LaCuSeTe [R-3m] by r2SCAN → volume 27 Å3/atom
LaTaO4 [Cmc21], -3% uniaxial strain along [100] by PBEsol (remark: doubtful) → conduction-band effective mass 1.27 m_e
Ag2CuF6 [P21/c] by r2SCAN+U → formation energy from the elements -1.5 eV per atom
YAgW2O8 [C2/m], holes by HSE06+SOC → maximum power factor per unit relaxation time (PF/τ) at 300 K 10 ×10¹⁰ W/(m K² s), maximum power factor per unit relaxation time (PF/τ) at 600 K 12 ×10¹⁰ W/(m K² s), maximum power factor per unit relaxation time (PF/τ) at 900 K 11 ×10¹⁰ W/(m K² s)
GeSeS [Pmm2] by r2SCAN+rVV10 → energy cost of exfoliation per unit area (ΔE_exf) 16.6 meV/Å², E_exf 70 meV/atom, vacuum level difference between the two sides of the monolayer 0.40 eV, monolayer thickness between outermost atomic centers 2.92 Å
Cs2ReBr5Cl [I4mm] by r2SCAN+rVV10 → dNN(Re–Cl) 2.37 Å, dNN(Re–Br) 2.52 Å, dNN(Cs–Br) 3.73 Å
Sc3Au2Al4 [C2/m], on the lattice of Sc3Au2Ga4 by HSE06 → density of electronic states g(E) within roughly 0.2 eV on either side of the Fermi level 0.382 states/eV per atom
CoMnCr4Se8 [F-43m] by LDA (remark: not the ground state; doubtful: the run may have ended in a false, metastable or unconverged electronic or spin state) → density of electronic states g(E) within roughly 0.4 eV on either side of the Fermi level 2.242 states/eV per atom, max. atomic spin moment ms 0.000 μ_B
HgSnS [P3m1], conduction-band electrons by HSE06+SOC → maximum power factor per unit relaxation time (PF/τ) at 300 K 12 ×10¹⁰ W/(m K² s), maximum power factor per unit relaxation time (PF/τ) at 600 K 36 ×10¹⁰ W/(m K² s), maximum power factor per unit relaxation time (PF/τ) at 900 K 71 ×10¹⁰ W/(m K² s)
ScRhPtCu [F-43m] by r2SCAN → per-atom electron population of the occupied Cu(3d) states 9.7, DOS-weighted average of E − EF over occupied Cu 3d states -2.11 eV
Pt2B (0001)/Ru (0001), coincidence cell 2 by r2SCAN+rVV10 → work of interfacial separation 4.03 J/m², minimum atom–atom distance between film and substrate 2.55 Å, junction contact potential 0.428 eV
β-ZrSi [Cmcm], at 300 K by r2SCAN (remark: metallic, and in good metals electrons carry most of the heat; the lattice part leaves out scattering by electrons, so may be too high) → electron thermal conductivity ke at 300 K (WF law) 55 W/(m K), κL along a 33 W/(m K), κph ∥ b 31 W/(m K), lattice thermal conductivity along the c axis 39 W/(m K) [lab value: ZrSi (phase not stated): thermal conductivity = 15.6 W/(m K) (293 K)]
LiBaCeO3 [Cmcm] by r2SCAN+U → energy above the convex hull 18 meV/atom, theoretical density 5.73 g/cc
Ba2PmPaS6 [P21/c] by r2SCAN+rVV10 → electron effective mass mn* (density of states) 20 m_e, 300 K effective density of conduction-band states NC 2.3e+21 cm⁻³, energy distance from the lowest conduction band to the next 0.00 eV, effective mass of holes 4.0 m_e, valence-band density-of-states effective mass 9.9 m_e, effective density of states for holes at T = 300 K 7.8e+20 cm⁻³
Pa2NpO6 [P-3m1] by r2SCAN+U → N_6d(EF) of Pa in states/(eV·Pa atom) 0.041, N_5f(EF) of Pa in states/(eV·Pa atom) 1.24, N_6d(EF) of Np in states/(eV·Np atom) 0.030, N_5f(EF) of Np in states/(eV·Np atom) 0.072, N_2p(EF) of O in states/(eV·O atom) 0.017
WFe2Ni5 [I4/mmm] by r2SCAN → volume 11 Å3/atom
MnRe2O8 [C2/m] by r2SCAN+U+rVV10 and HSE06 → frequency ω of the strongest infrared-active mode 925 cm⁻¹, maximum IR mode intensity 1603 km/mol, total infrared intensity 4870 km/mol, highest polar longitudinal optical phonon frequency 1019 cm⁻¹
ordered MoTe1.5Se0.5 [P3m1], at 600 K by r2SCAN+rVV10 → lattice heat conductivity 9.4 W/(m K), isotopically pure lattice thermal conductivity 9.7 W/(m K), polycrystalline lattice thermal conductivity (100 nm grain size) 5.9 W/(m K), lattice thermal diffusivity 5.6 mm²/s, volumetric specific heat at constant volume 1.68 MJ/(m³ K), Cv-weighted anharmonic phonon linewidth as % of frequency 0.86
K3GaS3 [P21/c] by r2SCAN+rVV10 → vibrational contribution to the free energy at 50 K 29 meV/atom, vibrational contribution to the free energy at 100 K 24 meV/atom, vibrational contribution to the free energy at 200 K 2 meV/atom, vibrational contribution to the free energy at 298 K -30 meV/atom, vibrational contribution to the free energy at 600 K -174 meV/atom, vibrational contribution to the free energy at 1000 K -423 meV/atom
Sc2O3 glass, Cu in an interstitial position, mean over sites by HSE06 (remark: this method failed its lab check; a learned potential made the glass) → (+/2+) charge transition level above the VBM 2.23 eV, (+/2+) charge transition level below the CBM 3.25 eV, (0/+) charge transition level above the VBM 4.52 eV, (0/+) charge transition level below the CBM 0.97 eV
zircon-type HoAsO4, As-on-Ho antisite by r2SCAN with HSE06 band edges (remark: further charges may be stable; 4f levels left out) → (+/2+) charge transition level above the VBM 0.73 eV, (+/2+) charge transition level below the CBM 5.35 eV, (0/+) charge transition level above the VBM 1.11 eV, (0/+) charge transition level below the CBM 4.96 eV
LaGdCuTiO6 [P-1] by HSE06, on the structure from r2SCAN+U, of the electrons alone, at long wavelengths → birefringence 0.072, optical refractive index 2.211
Ni3GaAs3 [Cm] by r2SCAN+rVV10 → theoretical density 7.81 g/cc, energy relative to competing phases 101 meV/atom, cohesive energy of the solid 4.10 eV per atom, DOS at EF 0.40 per eV per atom
Tl2ZnGeCl6 [R-3] by r2SCAN+rVV10 shifted to the HSE06 gap → E_onset (direct absorption, α = 1/μm) 3.57 eV, computed absorption onset relative to the band gap 0.67 eV, E_onset (direct absorption, α = 10/μm) 3.61 eV, direct absorption coefficient at 589 nm 0.00 per μm, maximum theoretical PV efficiency for a 0.5-micrometer-thick absorber (direct absorption only) 0.8 %
CePdGe [Pnma] by r2SCAN → dNN(Pd–Ge) 2.58 Å, dNN(Ce–Pd) 3.02 Å, dNN(Ce–Ge) 3.06 Å
Ti4Al2C3 [P-3m1] by r2SCAN → volume 13 Å3/atom
Sc4PdGa3 [Pmm2] by r2SCAN → N_3d(EF) of Sc in states/(eV·Sc atom) 0.83, N_4d(EF) of Pd in states/(eV·Pd atom) 0.11, N_4s(EF) of Ga in states/(eV·Ga atom) 0.015, N_4p(EF) of Ga in states/(eV·Ga atom) 0.28
Ca2NiSn2 [Pmmn] by r2SCAN → density of states at the Fermi level with spin-orbit coupling 0.47 per eV per atom
Cs2Te3 [Cmc21] by r2SCAN+rVV10 and r2SCAN → C44 6.1 GPa, C55 11.3 GPa, C66 9.4 GPa
Na3LiCe3S8 [R-3m] by r2SCAN → volume 24 Å3/atom
SmBS3 [Pna21] by r2SCAN (remark: signs depend on the cell's orientation) → nonlinear optical coefficient d32 20.0 pm/V, nonlinear optical coefficient d33 -17.5 pm/V, nonlinear optical coefficient d31 -4.06 pm/V
CuVO4 [Imma] by r2SCAN+SOC (remark: The undoped crystal's own electrons and holes change the coefficient by 10 μV/K or more up to 10¹⁹ per cm³ at 600 K and up to 10²⁰ at 900 K, and the second set's often at heavier doping and lower temperature too. Those values hang on the gap, and on giving electrons and holes the same relaxation time. r2SCAN usually makes a gap too narrow. HSE06 gives these bands a gap of 1.88 eV) → Seebeck coefficient Sa of the undoped material at 300 K 443 μV/K, Seebeck coefficient Sa of the undoped material at 600 K 196 μV/K, Seebeck coefficient Sa of the undoped material at 900 K 127 μV/K, undoped b-axis Seebeck coefficient at 300 K 61 μV/K, undoped b-axis Seebeck coefficient at 600 K 62 μV/K, undoped b-axis Seebeck coefficient at 900 K 51 μV/K